Calculations on Y2CoNi [Amm2] with r2SCAN yield an Y-4d N(EF) per eV per Y atom of 0.57, a Co-3d N(EF) per eV per Co atom of 0.46 and a Ni-3d N(EF) per eV per Ni atom of 0.31.
Calculations on BiCdSb [P3m1] with r2SCAN+rVV10 yield a Cd-4d N(EF) per eV per Cd atom of 0.007, a Bi-6s N(EF) per eV per Bi atom of 0.032, a Bi-6p N(EF) per eV per Bi atom of 0.46, a Sb-5s N(EF) per eV per Sb atom of 0.043 and a Sb-5p N(EF) per eV per Sb atom of 0.47.
With r2SCAN, we obtain for IrMgBaSi [P4/nmm] a Ba-5d N(EF) per eV per Ba atom of 0.55, an Ir-5d N(EF) per eV per Ir atom of 0.17 and a Si-3p N(EF) per eV per Si atom of 0.16.
With r2SCAN, we obtain for Ni5ZrP2 [Immm] a Zr-4d N(EF) per eV per Zr atom of 0.73, a Ni-3d N(EF) per eV per Ni atom of 0.84 and a P-3p N(EF) per eV per P atom of 0.36.
With r2SCAN, we obtain for V3Fe5 [Im-3m] a V-3d N(EF) per eV per V atom of 0.88 and a Fe-3d N(EF) per eV per Fe atom of 0.41.
Calculations on Al9IrSr [P63/mmc] with r2SCAN yield a Sr-4d N(EF) per eV per Sr atom of 0.27, an Ir-5d N(EF) per eV per Ir atom of 0.22 and an Al-3p N(EF) per eV per Al atom of 0.25.
Calculations on Ca2Ag2In [C2/c] with r2SCAN yield a Ca-3d N(EF) per eV per Ca atom of 0.44, an Ag-4d N(EF) per eV per Ag atom of 0.055, an In-5s N(EF) per eV per In atom of 0.021 and an In-5p N(EF) per eV per In atom of 1.06.
With r2SCAN, we obtain for Ti3CO [C2/c] a Ti-3d N(EF) per eV per Ti atom of 0.89, a C-2p N(EF) per eV per C atom of 0.080 and an O-2p N(EF) per eV per O atom of 0.086.
Calculations on Cu2SrSb2 [P4/nmm] with r2SCAN yield a Sr-4d N(EF) per eV per Sr atom of 0.18, a Cu-3d N(EF) per eV per Cu atom of 0.14, a Sb-5s N(EF) per eV per Sb atom of 0.033 and a Sb-5p N(EF) per eV per Sb atom of 0.44.
Calculations on Cr2MnGeTe6 [R3] with r2SCAN+rVV10 yield a Mn-3d N(EF) per eV per Mn atom of 0.25, a Cr-3d N(EF) per eV per Cr atom of 0.26, a Ge-4s N(EF) per eV per Ge atom of 0.10, a Ge-4p N(EF) per eV per Ge atom of 0.089, a Te-5s N(EF) per eV per Te atom of 0.018 and a Te-5p N(EF) per eV per Te atom of 0.29.
Calculations on Pd3NiAs2 [Ibam] with r2SCAN yield a Ni-3d N(EF) per eV per Ni atom of 0.85, a Pd-4d N(EF) per eV per Pd atom of 0.42, an As-4s N(EF) per eV per As atom of 0.12 and an As-4p N(EF) per eV per As atom of 0.59.
With r2SCAN, we obtain for TlNa [Fd-3m] a Tl-6s N(EF) per eV per Tl atom of 0.073 and a Tl-6p N(EF) per eV per Tl atom of 0.38.
Calculations on La6GeAs2S3 [C2/m] with r2SCAN+rVV10 yield a S-3p N(EF) per eV per S atom of 0.047.
With r2SCAN, we obtain for InNiSc [Pmma] a Sc-3d N(EF) per eV per Sc atom of 0.97, a Ni-3d N(EF) per eV per Ni atom of 0.44, an In-5s N(EF) per eV per In atom of 0.025 and an In-5p N(EF) per eV per In atom of 0.51.
Calculations on RhPt6Zn [P4/mmm] with r2SCAN yield a Rh-4d N(EF) per eV per Rh atom of 1.50, a Pt-5d N(EF) per eV per Pt atom of 0.96 and a Zn-3d N(EF) per eV per Zn atom of 0.011.
With r2SCAN, we obtain for Rh5Fe4 [I4/mmm] a Fe-3d N(EF) per eV per Fe atom of 0.33 and a Rh-4d N(EF) per eV per Rh atom of 1.03.
With r2SCAN, we obtain for CuNi3Ce2Si4 [P-4m2] a Ce-5d N(EF) per eV per Ce atom of 0.29, a Ce-4f N(EF) per eV per Ce atom of 1.58, a Ni-3d N(EF) per eV per Ni atom of 0.32, a Cu-3d N(EF) per eV per Cu atom of 0.12 and a Si-3p N(EF) per eV per Si atom of 0.21.
With r2SCAN, we obtain for Fe12Sm2P7 [P-6] a Sm-5d N(EF) per eV per Sm atom of 0.33, a Fe-3d N(EF) per eV per Fe atom of 0.71 and a P-3p N(EF) per eV per P atom of 0.13.
With r2SCAN, we obtain for Y3Cu4In7 [C2/m] an Y-4d N(EF) per eV per Y atom of 0.64, a Cu-3d N(EF) per eV per Cu atom of 0.077, an In-5s N(EF) per eV per In atom of 0.028 and an In-5p N(EF) per eV per In atom of 0.22.
With r2SCAN, we obtain for Ca2MgPt3Ge4 [P-4m2] a Ca-3d N(EF) per eV per Ca atom of 0.33, a Pt-5d N(EF) per eV per Pt atom of 0.35, a Ge-4s N(EF) per eV per Ge atom of 0.069 and a Ge-4p N(EF) per eV per Ge atom of 0.51.
With r2SCAN, we obtain for ZnPd5Mg2Si2 [P4/mbm] a Pd-4d N(EF) per eV per Pd atom of 0.26, a Zn-3d N(EF) per eV per Zn atom of 0.012 and a Si-3p N(EF) per eV per Si atom of 0.53.
With r2SCAN+rVV10, we obtain for Bi4As3 [R-3m] a Bi-6s N(EF) per eV per Bi atom of 0.026, a Bi-6p N(EF) per eV per Bi atom of 0.59, an As-4s N(EF) per eV per As atom of 0.077 and an As-4p N(EF) per eV per As atom of 0.19.
With r2SCAN, we obtain for PtNiSr2N [P4/mmm] a Sr-4d N(EF) per eV per Sr atom of 0.20, a Ni-3d N(EF) per eV per Ni atom of 0.68, a Pt-5d N(EF) per eV per Pt atom of 0.046 and a N-2p N(EF) per eV per N atom of 0.41.
Calculations on Ga3AuBa [I4mm] with r2SCAN yield a Ba-5d N(EF) per eV per Ba atom of 0.46, an Au-5d N(EF) per eV per Au atom of 0.089, a Ga-4s N(EF) per eV per Ga atom of 0.059 and a Ga-4p N(EF) per eV per Ga atom of 0.37.